{"compound": "Ca₂Rh₃Cu", "space_group": "R-3m", "method": "r²SCAN", "resistivity times mean free path along worst axis [×10⁻¹⁶ Ω m²]": 79.4}
{"compound": "La₃CrC₃", "space_group": "Cmcm", "method": "r²SCAN", "states at the Fermi level per eV per atom of its element (La 5d)": 0.47, "states at the Fermi level per eV per atom of its element (La 4f)": 0.045, "states at the Fermi level per eV per atom of its element (Cr 3d)": 0.39, "states at the Fermi level per eV per atom of its element (C 2p)": 0.096}
{"compound": "K3GaS3", "space_group": "P21/c", "method": "HSE", "calculated least direct gap [eV]": 4.12, "calculated band gap with spin-orbit coupling [eV]": 4.01}
{"compound": "Nb3SBr7", "space_group": "P3m1", "system": "interstitial H, in the growth that favours it most", "method": "r²SCAN+rVV10 with HSE06 band edges", "formation energy with Fermi level in mid gap [eV]": 1.44}
{"compound": "TaW₃", "space_group": "P4/mmm", "method": "r²SCAN", "superconducting temperature at other mu star (0.10) [K]": 0.00, "superconducting temperature at other mu star (0.16) [K]": 0.00}
{"compound": "TaW2Mo", "space_group": "Imm2", "method": "r²SCAN", "reflectance (450 nm) [%]": 54, "reflectance (550 nm) [%]": 55, "reflectance (633 nm) [%]": 59, "reflectance (650 nm) [%]": 60}
{"compound": "BaZnSnSi2", "space_group": "I-4m2", "method": "r²SCAN", "volume [Å³ per atom]": 24}
{"compound": "SrBe3O4", "space_group": "P-62c", "system": "interstitial O", "method": "r²SCAN with HSE06 band edges", "zero phonon line (electron capture at charge -1) [eV]": 3.52, "relaxation energy (electron capture at charge -1) [eV]": 1.53, "emission peak if radiative (electron capture at charge -1) [eV]": 1.99, "emission width at 300 K (electron capture at charge -1) [eV]": 0.83}